Computed values

MgCo6Ge6 (Immm, #71) / r2SCAN / unscreened free-carrier plasma energy ħω_p 3.96 eV / smallest eigenvalue of the unscreened plasma frequency tensor 1.84 eV / lowest plasmon energy ħω_pl 18.90 eV / solar absorptance of an opaque sample 47 % / daylight transmission at 10 nm thickness 32 % / width of the photon-energy range with hyperbolic dispersion 0.55 eV
Ti2Pd9Sn (P4/mmm, #123) / r2SCAN / unscreened free-carrier plasma energy ħω_p 2.12 eV / smallest eigenvalue of the unscreened plasma frequency tensor 1.59 eV / plasmonic quality factor −ε1/ε2 at 633 nm 0.04 / solar absorptance of an opaque sample 36 % / daylight transmission at 10 nm thickness 11 % / width of the photon-energy range with hyperbolic dispersion 0.00 eV
ZrTaPt4 (C2/m) / r2SCAN / unscreened free-carrier plasma energy ħω_p 4.60 eV / smallest eigenvalue of the unscreened plasma frequency tensor 4.01 eV / lowest plasmon energy ħω_pl 12.05 eV / solar absorptance of an opaque sample 52 % / daylight transmission at 10 nm thickness 26 % / width of the photon-energy range with hyperbolic dispersion 0.00 eV
NbFe4Co (F-43m, #216) / r2SCAN / unscreened free-carrier plasma energy ħω_p 2.86 eV / lowest plasmon energy ħω_pl 10.17 eV / plasmonic quality factor −ε1/ε2 at 633 nm 0.07 / solar absorptance of an opaque sample 39 % / daylight transmission at 10 nm thickness 17 % / mean imaginary part of the interband dielectric function from 800 to 2500 nm 47